formula	symmetry	system	theory	result
CsCdBr3	P63/mmc	O on Br's site	r²SCAN+rVV10 with HSE06 band edges	unpaired electron count at charge +1 0.00; unpaired electron count at charge 0 1; unpaired electron count at charge -1 0.00
KHTe<sub>2</sub>O<sub>6</sub>F<sub>2</sub>	No. 2	-	HSE06 hybrid DFT	theoretical bandgap 4.55 eV